Calculations on CdZn2S3 (No. 36) with SevenNet-0+D3(BJ) (machine-learned potential) yield a unit-cell volume (24 atoms) of 509.2 Å³ and a volume per atom of 21.22 Å³. Calculations on RuAg6Cl12 (No. 148) with r²SCAN+rVV10 yield a unit cell volume (hexagonal axes, 57 atoms) of 1285 Å³ and a volume per atom of 22.54 Å³. Calculations on Sn2CuAg (No. 164) with SevenNet-0 (machine-learned potential) yield a cell volume of 258.5 Å³ and a number of atoms in the cell of 12. Calculations on RbAlHf2O6 (P4/mmm) with SevenNet-l3i5+D3(BJ) (machine-learned potential) yield a unit cell volume of 144.3 Å³, a number of formula units Z of 1 and a volume per atom of 14.43 Å³. Calculations on BiCdO2I (No. 107) with MACE-MPA-0 (machine-learned potential) yield a unit cell volume of 214.8 Å³ and a number of formula units Z of 2. Calculations on ZrPb (Pnma) with DFT-PBEsol yield a conventional cell volume (Z = 4) of 190.9 Å³. With PBEsol+D3, we obtain for AuK5O2Te (No. 123) a unit cell volume (9 atoms) of 256.7 Å³. Calculations on Ca2OsCuO6 (No. 225) with DFT-r2SCAN (remark: doubtful) yield a unit-cell volume of 464.3 Å³ and a number of formula units Z of 4. Calculations on Hg5S4Se (Immm) with DFT-PBE yield a unit cell volume of 445.0 Å³ and a number of formula units Z of 2. Calculations on NiSe2O5 (C2/c) with r²SCAN+U+rVV10 yield a cell volume of 415.0 Å³ and a number of atoms in the cell of 32. Calculations on ZnRuCa (No. 74) with optB86b-vdW yield a volume of the unit cell (Z = 4) of 214.4 Å³. With DFT (LDA), we obtain for BaSrAu3Al4As (Pmm2) a cell volume V (10 atoms) of 210.2 Å³. With optB88-vdW, we obtain for GeSe (Pmn21) a unit cell volume (Z = 2) of 97.65 Å³. With DFT-r2SCAN, we obtain for Cu3SiS4 (No. 121) a unit-cell volume (Z = 2) of 278.7 Å³. Calculations on Zr3HfSe12 (No. 8) with SevenNet-0+D3(BJ) (machine-learned potential) yield a volume of the unit cell of 712.0 Å³ and a number of formula units Z of 2. Calculations on In7P2As4Sb (No. 160) with PET-OMAD-S+D3(BJ) (machine-learned potential) yield a cell volume V (hexagonal axes, 42 atoms) of 1149 Å³. With MACE-MPA-0 (machine-learned potential), we obtain for TlKBr2 (No. 164) a unit-cell volume of 152.3 Å³, a number of formula units Z of 1 and a volume per atom of 38.08 Å³. With LAK, we obtain for Na2IBr (No. 123) a conventional cell volume of 121.8 Å³ and a number of formula units Z of 1. With PET-OMAD-S (machine-learned potential), we obtain for HfTi2C (Cmmm) a conventional cell volume of 121.8 Å³, a number of formula units Z of 2 and a volume per atom of 15.23 Å³. With WC, we obtain for silicon-II a cell volume V (4 atoms) of 60.52 Å³. Calculations on Y12Ni2Zn5 (Immm) with DFT-r2SCAN yield a unit cell volume (Z = 2) of 969.4 Å³. With DFT-PBEsol, we obtain for Ta2Si (I4/mcm) a unit cell volume of 190.0 Å³, a number of formula units Z of 4 and a volume per atom of 15.83 Å³. Calculations on ZrNbO4 (No. 7) with DFT-PBE yield a conventional cell volume of 138.0 Å³ and a number of formula units Z of 2. Calculations on NiMoV3Ti3 (No. 148) with DFT-HSE06 yield a unit cell volume (hexagonal axes, Z = 6) of 689.4 Å³ and a volume per atom of 14.36 Å³. Calculations on scandium phosphate (No. 14) with PET-MAD-S 1.6+D3(BJ) (machine-learned potential) yield a unit cell volume (12 atoms) of 109.9 Å³. With r²SCAN+D4, we obtain for lutetium hydroxide (No. 9) a cell volume V of 260.7 Å³, a number of atoms in the cell of 28 and a volume per atom of 9.310 Å³. With DFT-r2SCAN, we obtain for Ir5Co3Ru4 (No. 5) a cell volume V (Z = 2) of 316.8 Å³ and a volume per atom of 13.20 Å³. Calculations on Be15Cu8Ta6 (No. 225) with DFT-r2SCAN yield a volume of the conventional unit cell (Z = 4) of 1246 Å³. With DFT-r2SCAN, we obtain for Al2VNb (No. 139) a unit cell volume of 123.4 Å³ and a number of formula units Z of 2. With r²SCAN+rVV10, we obtain for PtBeSe3 (No. 62) a unit cell volume (Z = 16) of 1554 Å³ and a volume per atom of 19.43 Å³. With DFT-r2SCAN, we obtain for OsLuGe (No. 62) a volume of the unit cell (Z = 4) of 214.2 Å³. Calculations on SnSiO4 (No. 113) with DFT-PBE yield a volume of the conventional unit cell of 122.2 Å³ and a number of formula units Z of 2.